| Crystal | Space group | Functional | Result | experiment |
|---|---|---|---|---|
| rhombohedral ThPd<sub>3</sub>Ba<sub>4</sub>O<sub>12</sub> | R-3m, rhombohedral | r²SCAN shifted to the HSE06 gap | refractive index at 589 nm (E ⊥ c) 2.36; index of refraction along c at a wavelength of 589 nm 2.52 | - |
| tetragonal VTaTiO<sub>6</sub> | P4<sub>2</sub>nm, tetragonal | r²SCAN+U shifted to the HSE06 gap | refractive index at 589 nm (E ⊥ c) 2.37; index of refraction along c at a wavelength of 589 nm 2.48 | - |
| triclinic C<sub>16</sub>H<sub>8</sub>BrClF<sub>3</sub>NO | P-1, triclinic | r²SCAN+rVV10 shifted to the HSE06 gap | index of refraction at 589 nm along a principal axis tilted 19° from a 1.54; n(589 nm) at 10° from c 1.99; refractive index at 589 nm nearly normal to the ac plane 2.38 | - |
| monoclinic Hg<sub>3</sub>H<sub>2</sub>As<sub>2</sub>O<sub>8</sub> | C2/c, monoclinic | r²SCAN+rVV10 shifted to the HSE06 gap | index of refraction for a-polarized light (589 nm) 1.98; refractive index along the b axis at 589 nm 2.02; n(589 nm, E ⊥ ab) 2.33 | - |
| rhombohedral CoC<sub>34</sub>O<sub>4</sub> | R-3m, rhombohedral | r²SCAN+rVV10 shifted to the HSE06 gap | refractive index at 589 nm (E ⊥ c) 2.72; index of refraction along c at a wavelength of 589 nm 2.77 | - |
| CsCuSnF6 | P312 | r²SCAN shifted to the HSE06 gap | refractive index at 589 nm (E ⊥ c) 1.48; index of refraction along c at a wavelength of 589 nm 1.44 | - |
| monoclinic C<sub>20</sub>H<sub>12</sub>Cl<sub>2</sub>HgN<sub>2</sub> | P2/c, monoclinic | r²SCAN+rVV10 shifted to the HSE06 gap | n(589 nm) at 40° from c 1.96; index of refraction at 589 nm along a principal axis tilted 31° from a 2.37; refractive index along the b axis at 589 nm 2.39 | - |
| triclinic C<sub>12</sub>H<sub>10</sub>O<sub>4</sub> | P-1, triclinic | r²SCAN+rVV10 shifted to the HSE06 gap | index of refraction at 589 nm along a principal axis tilted 32° from a 1.53; refractive index at 589 nm in a direction 51° from the b axis 2.02; refractive index at 589 nm in a direction 39° from the b axis 2.29 | - |
| monoclinic InBiNa<sub>2</sub>Se<sub>4</sub> | P2/m, monoclinic | r²SCAN+rVV10 shifted to the HSE06 gap | principal refractive index at 589 nm (axis nearly normal to the ab plane) 3.07; refractive index along the b axis at 589 nm 3.46; index of refraction at 589 nm along a principal axis tilted 4° from a 3.55 | - |
| trigonal Gd<sub>2</sub>Cs<sub>2</sub>Se<sub>3</sub>S | P3m1, trigonal | r²SCAN+rVV10 shifted to the HSE06 gap | refractive index at 589 nm (E ⊥ c) 2.46; index of refraction along c at a wavelength of 589 nm 2.36 | - |
| 6H-PbI<sub>2</sub> | P3m1, trigonal | r²SCAN+rVV10 shifted to the HSE06 gap | refractive index at 589 nm (E ⊥ c) 2.68; index of refraction along c at a wavelength of 589 nm 2.62 | PbI2 (P-3m1): refractive index 2.8 (at 589 nm, in the basal plane), refractive index 2.13 (at 589 nm, along c) |
| monoclinic C<sub>4</sub>H<sub>10</sub>N<sub>4</sub>Si | P2<sub>1</sub>, monoclinic | r²SCAN+rVV10 shifted to the HSE06 gap | n(589 nm) at 33° from c 1.51; refractive index along the b axis at 589 nm 1.64; index of refraction at 589 nm along a principal axis tilted 48° from a 1.66 | - |